Computed values

Q: What does HSE06 + SOC give for n-type conduction in anatase (titanium dioxide)?
A: The (PF/τ)_max (300 K) is 5.4 ×10¹⁰ W/(m K² s), the (PF/τ)_max (600 K) is 15 ×10¹⁰ W/(m K² s) and the (PF/τ)_max (900 K) is 25 ×10¹⁰ W/(m K² s).

Task: estimate the r²SCAN + SOC result for valence-band holes in WZ aluminum arsenide.
Answer: (PF/τ)_max (300 K) 5.3 ×10¹⁰ W/(m K² s), (PF/τ)_max (600 K) 20 ×10¹⁰ W/(m K² s) and (PF/τ)_max (900 K) 41 ×10¹⁰ W/(m K² s)

Task: estimate the HSE06 + SOC result for n-type conduction in monoclinic double perovskite Sr₂CaMoO₆.
Answer: (PF/τ)_max (300 K) 14 ×10¹⁰ W/(m K² s), (PF/τ)_max (600 K) 34 ×10¹⁰ W/(m K² s) and (PF/τ)_max (900 K) 44 ×10¹⁰ W/(m K² s)

Task: estimate the HSE06 + SOC result for electrons in BeCdSi2P4 (I-4).
Answer: (PF/τ)_max (300 K) 12 ×10¹⁰ W/(m K² s), (PF/τ)_max (600 K) 34 ×10¹⁰ W/(m K² s) and (PF/τ)_max (900 K) 64 ×10¹⁰ W/(m K² s)

Q: What does r²SCAN + SOC give for n-type conduction in AgZnGaTe₃ (Cm) (remark: The undoped crystal's own electrons and holes change the coefficient by 10 μV/K or more up to 10¹⁸ per cm³ at 600 K and up to 10¹⁹ at 900 K, and the second set's often at heavier doping and lower temperature too. Those values hang on the gap, and on giving electrons and holes the same relaxation time. r2SCAN usually makes a gap too narrow. HSE06 gives these bands a gap of 0.83 eV)?
A: The (PF/τ)_max (300 K) is 5.4 ×10¹⁰ W/(m K² s), the (PF/τ)_max (600 K) is 18 ×10¹⁰ W/(m K² s) and the (PF/τ)_max (900 K) is 33 ×10¹⁰ W/(m K² s).

Task: estimate the HSE06 + SOC result for valence-band holes in AuCl (gold(I) chloride) (I4₁/amd).
Answer: (PF/τ)_max (300 K) 4.1 ×10¹⁰ W/(m K² s), (PF/τ)_max (600 K) 11 ×10¹⁰ W/(m K² s) and (PF/τ)_max (900 K) 21 ×10¹⁰ W/(m K² s)

Task: estimate the r²SCAN + SOC result for electrons in NaPTeO5 (P-1).
Answer: (PF/τ)_max (300 K) 8.8 ×10¹⁰ W/(m K² s), (PF/τ)_max (600 K) 16 ×10¹⁰ W/(m K² s) and (PF/τ)_max (900 K) 19 ×10¹⁰ W/(m K² s)

Q: What does r²SCAN + SOC give for valence-band holes in SrCaMo₂O₈ (I4̄m2) (remark: The holes are so heavy that they may hop rather than move in bands, which the calculation assumes)?
A: The (PF/τ)_max (300 K) is 23 ×10¹⁰ W/(m K² s), the (PF/τ)_max (600 K) is 35 ×10¹⁰ W/(m K² s) and the (PF/τ)_max (900 K) is 36 ×10¹⁰ W/(m K² s).

Task: estimate the r²SCAN + SOC result for electrons in Bi(SO4)F (C2/m).
Answer: (PF/τ)_max (300 K) 9.6 ×10¹⁰ W/(m K² s), (PF/τ)_max (600 K) 21 ×10¹⁰ W/(m K² s) and (PF/τ)_max (900 K) 32 ×10¹⁰ W/(m K² s)

Task: estimate the r²SCAN + SOC result for n-type conduction in ordered BeTe₀.₅Se₀.₅ (P4̄m2).
Answer: (PF/τ)_max (300 K) 4.9 ×10¹⁰ W/(m K² s), (PF/τ)_max (600 K) 18 ×10¹⁰ W/(m K² s) and (PF/τ)_max (900 K) 38 ×10¹⁰ W/(m K² s)

Q: What does HSE06 + SOC give for holes in Ba2Sc2O5 (Pbam)?
A: The (PF/τ)_max (300 K) is 11 ×10¹⁰ W/(m K² s), the (PF/τ)_max (600 K) is 18 ×10¹⁰ W/(m K² s) and the (PF/τ)_max (900 K) is 22 ×10¹⁰ W/(m K² s).

Q: What does HSE06 + SOC give for valence-band holes in MgCdSeS (R3m)?
A: The (PF/τ)_max (300 K) is 5.7 ×10¹⁰ W/(m K² s), the (PF/τ)_max (600 K) is 16 ×10¹⁰ W/(m K² s) and the (PF/τ)_max (900 K) is 30 ×10¹⁰ W/(m K² s).

Task: estimate the r²SCAN + SOC result for n-type conduction in LaCuO₂ (P6₃/mmc).
Answer: (PF/τ)_max (300 K) 20 ×10¹⁰ W/(m K² s), (PF/τ)_max (600 K) 47 ×10¹⁰ W/(m K² s) and (PF/τ)_max (900 K) 66 ×10¹⁰ W/(m K² s)

Q: What does r²SCAN + SOC give for valence-band holes in Zn₂Si₂AsP₃ (C2)?
A: The (PF/τ)_max (300 K) is 14 ×10¹⁰ W/(m K² s), the (PF/τ)_max (600 K) is 46 ×10¹⁰ W/(m K² s) and the (PF/τ)_max (900 K) is 82 ×10¹⁰ W/(m K² s).

Q: What does r²SCAN + SOC give for valence-band holes in Cs₂UO₂Br₄ (cesium uranyl bromide) (P2₁/c) (remark: The holes are so heavy that they may hop rather than move in bands, which the calculation assumes)?
A: The (PF/τ)_max (300 K) is 2.4 ×10¹⁰ W/(m K² s).

Q: What does r²SCAN + SOC give for valence-band holes in C₆H₄BaN₂O₅ (P1̄)?
A: The (PF/τ)_max (300 K) is 10 ×10¹⁰ W/(m K² s), the (PF/τ)_max (600 K) is 11 ×10¹⁰ W/(m K² s) and the (PF/τ)_max (900 K) is 11 ×10¹⁰ W/(m K² s).